compound	unit cell volume (experimental)
Ca (γ, hcp, P63/mmc, 2 atoms per cell, high-temperature phase)	87.42 Å³, or 43.71 Å³ per atom